compound; space group; case; theory; remark; result
InTe2; Cmcm; -; HSE06; -; calculated band gap 0.00 eV
CePdGa5; P4/mmm; -; r2SCAN; -; DOS at E_F 0.52 per eV per atom
Pt2AgB; R-3m; -; r2SCAN; -; "color coordinate L* 76; a* value 6; CIE 1976 b* coordinate 9; C* 11"
FeAuSi2; P2_1; -; r2SCAN; -; calculated band gap 0.00 eV
ZrRu6Al5; Immm; -; r2SCAN; -; ΔE_f -0.72 eV/atom
stannite CuZn2InS4; I-42m; (100) surface, 8.1 Å film; HLE16; -; calculated band gap 1.96 eV
ZrCrAl6; P4/mmm; -; LDA (VWN); -; "N(E) within ~0.2 eV of E_F 0.474 states/eV per atom; spin polarisation near the Fermi level 23.90 %; maximum spin magnetic moment on a single atom 1.618 μ_B"
BaLa(BO3)2; C2/c; -; r2SCAN; -; "occupation n_2p per B atom 1.0; DOS-weighted average of E − E_F over occupied B 2p states -3.87 eV; occupation n_2p per O atom 4.9; DOS-weighted average of E − E_F over occupied O 2p states -2.32 eV"
ScTiSbO6; P-31c; titanium vacancy; r²SCAN with HSE06 band edges; -; "no. of unpaired e⁻ (charge +4) 0.00; no. of unpaired e⁻ (charge +2) 0.00; no. of unpaired e⁻ (charge +1) 1; no. of unpaired e⁻ (charge -1) 1; no. of unpaired e⁻ (charge -2) 0.00; no. of unpaired e⁻ (charge -4) 0.00"
CeNiAl; P-62m; -; r2SCAN; -; "single-crystal elastic constant C11 141 GPa; single-crystal elastic constant C12 46.0 GPa; single-crystal elastic constant C13 93.5 GPa; single-crystal elastic constant C33 163 GPa; single-crystal elastic constant C44 54.2 GPa"
TiCrPd6; P4/mmm; -; r2SCAN; -; "G 65.2 GPa; E-modulus 174 GPa; Poisson's ratio ν 0.33; ρ 10.3 g/cc; bulk modulus −V(∂P/∂V) 175 GPa; A_U 1.7"
Mg3Zn2Sn; P4/mmm; -; vdW-DF-cx; doubtful: it includes the strain energy of another functional's geometry; ΔE_f -0.10 eV/atom
amorphous HfO2 with a crystalline Pt3Ta metal gate; -; -; r2SCAN; "a learned potential made the glass; this method failed its lab check"; effective gate work function φ_m,eff 4.645 eV
Zr2NiP2; P6_3/mmc; (11-20) facet, t_film = 3.7 Å; N12; doubtful: it includes the strain energy of another functional's geometry; specific surface energy 1.96 J m-2
Hg0.0625Mg0.9375S/Ge interface, coherently strained to (110)-oriented Ge; -; -; HSE06+SOC; -; "VBM of Hg0.0625Mg0.9375S relative to Ge -2.915 eV; calculated energy gap of Hg0.0625Mg0.9375S 3.793 eV; calculated energy gap of Ge 0.716 eV"
yuanjiangite (AuSn); -; under biaxial strain of -2% in the (0001) plane; HSE06; -; "N(E) within ~0.2 eV of E_F 0.298 states/eV per atom; mean carrier speed at the Fermi energy 12.86 10⁵ m/s; half-trace of the in-plane stress tensor (compression negative) -3.026 GPa"